Calculated properties

formula & space group & system & method & remark & result \\
\hline
In$_2$ZnIr$_2$NiZr$_3$ & Amm2 & - & DFT (r2SCAN) & - & main component V$_{zz}$ of the EFG tensor at Ni 2.47 ×10²¹ V/m²; asymmetry parameter η of the Ni EFG tensor 0.52; Ni quadrupolar coupling magnitude 9.69 MHz; frequency of the uppermost Ni NQR line 5.06 MHz; main component V$_{zz}$ of the EFG tensor at Zn 0.93 ×10²¹ V/m²; asymmetry parameter η of the Zn EFG tensor 0.23 \\
SnBi$_2$Ag$_3$Se$_6$ & C2/m & - & DFT (r2SCAN) & - & bare conduction-electron plasma energy E$_p$ 2.60 eV; lowest unscreened intraband plasma energy over electric-field directions 2.33 eV; lowest-energy plasmon 15.48 eV; onset of interband transitions 0.53 eV; solar absorptance α$_s$ (opaque) 53 %; visible light transmission (VLT) through a 10 nm film 15 % \\
CaLiRb$_2$Br$_5$ & Cmc2$_1$ & - & r2SCAN+rVV10 & - & energy above hull (E$_{hull}$) 9 meV per atom; E$_{coh}$ 3.49 eV per atom; density 3.53 g/cm^3 \\
Tc$_2$CaO$_8$ & P-3m1 & - & r2SCAN+rVV10 shifted to the HSE06 gap & - & refractive index in the long-wavelength limit 2.03; high-frequency relative permittivity 4.12; RI at 589 nm 2.10; static electronic birefringence 0.008; Δn(589 nm) 0.011; V-number 21 \\
lead iodide hydroxide (Pb(OH)I) & Pnma & vacancy on the O sublattice & DD-RSH-CAM & - & (0/+2) defect level above the top of the valence band 1.64 eV; (0/+2) defect level below the bottom of the conduction band 2.59 eV; (−2/0) defect level above the top of the valence band 3.71 eV; (−2/0) defect level below the bottom of the conduction band 0.52 eV \\
SnHf$_3$O$_8$ & P2 & N on the O site, site 2e at 0.23 0.92 0.33 & r2SCAN with HSE06 band edges & - & unpaired electron count at charge +1 2; unpaired electron count at charge 0 1; unpaired electron count at charge -1 0.00 \\
Er$_2$Cs$_3$Br$_9$ & R-3c & - & r2SCAN and r2SCAN+rVV10 & - & static relative permittivity 7 \\
K5CrO4F2 & Amm2 & - & hybrid DFT (HSE06) & - & computed energy band gap 2.5 eV \\
As2Se3 & P-1 & - & r2SCAN+rVV10 & - & exfoliation energy per unit area 18.3 meV/Å^2; exfoliation energy 101 meV per atom; vacuum potential jump across the isolated layer 0.02 eV; layer thickness z$_{max}$ − z$_{min}$ from atomic coordinates 2.73 Å \\
Ag(110) deposited on CsBr(110) & - & - & r2SCAN+rVV10 with HSE06 band edges & this method failed a lab check: a barrier's change between two metals on one substrate & E$_c$ − E$_F$ at the interface 2.37 eV; E$_F$ − E$_v$ at the interface 3.20 eV \\
Sn$_3$Rh$_4$Ca$_2$Ge & P-4m2 & - & DFT (r2SCAN) & - & imaginary dielectric function ε$_2$ (interband only) at 3 eV 7.3; imaginary dielectric function ε$_2$ (interband only) at 5 eV 5.7 \\
hexagonal lanthanum(III) bromide & - & mobile electrons & HSE06+SOC & - & absolute Seebeck coefficient S(T = 300 K) at doping level N = 1e+18 cm⁻³ -508 μV/K; absolute Seebeck coefficient S(T = 300 K) at doping level N = 1e+19 cm⁻³ -313 μV/K; absolute Seebeck coefficient S(T = 300 K) at doping level N = 1e+20 cm⁻³ -139 μV/K \\
YZnSbO & R-3m & - & DFT-PBEsol & - & lowest zone-center optical phonon frequency (negative if imaginary) 45.75 cm-1 \\
Fe4Rh3Ir9 & Pm-3m & - & DFT (r2SCAN) & - & volume 14 Å³/atom \\
Nb$_3$Hf & Immm & - & DFT (r2SCAN) & - & bare conduction-electron plasma energy E$_p$ 6.31 eV; lowest unscreened intraband plasma energy over electric-field directions 5.77 eV; lowest-energy plasmon 13.10 eV; localised surface plasmon Q factor (−ε$_1$/ε$_2$) for 633 nm light 0.63; solar absorptance α$_s$ (opaque) 31 %; visible light transmission (VLT) through a 10 nm film 29 % \\
Hf$_3$ScC$_2$Te$_2$ & P3m1 & - & DFT (LDA) & - & density of electronic states g(E) within roughly 0.4 eV on either side of the Fermi level 0.334 states/eV per atom \\